DFT results

* TiGeTe6 (space group C2/m), at 600 K: r2SCAN+rVV10 median mean free path of heat-carrying phonons 12 nm, median vg (heat carriers) 1.4 km/s, median τph (heat carriers) 7.1 ps